Simulation summary

[vdW-DF2] monoclinic Cr2NbSe6 (C2/m) (remark: doubtful: it includes the strain energy of another functional's geometry): formation energy = -0.56 eV atom⁻¹
[LAK] monoclinic GaB3NPAs2 (Cm): formation energy = -0.02 eV atom⁻¹
[PET-OMAD-S (machine-learned potential)] orthorhombic Ag2BaGeSe2Te2 (Fmm2): formation energy = -0.56 eV atom⁻¹
[r²SCAN] tetragonal Cu9YSi2 (I4_1/amd): formation energy = -0.22 eV atom⁻¹
[r²SCAN+U] Ca3Fe4V6O24 (P-1): formation energy = -2.41 eV atom⁻¹
[DFT-LDA] hexagonal Rh5Mg (P-62m) (remark: doubtful: it includes the strain energy of another functional's geometry): formation energy = -0.08 eV atom⁻¹
[vdW-DF-C09] hexagonal W3N (P6_322): formation energy = -0.25 eV atom⁻¹
[r²SCAN] ScNbPd14 (P4/mmm): formation energy = -0.36 eV atom⁻¹
[r²SCAN+rVV10] monoclinic C10H22Cl4N2Pt (P2_1/c): formation energy = -0.32 eV atom⁻¹
[r²SCAN] orthorhombic TcMo2B2 (Cmmm): formation energy = -0.40 eV atom⁻¹
[r²SCAN] monoclinic Ti3N2 (C2/m): formation energy = -1.68 eV atom⁻¹
[OFR2] CoPtW2P4 (P-3m1): formation energy = -0.44 eV atom⁻¹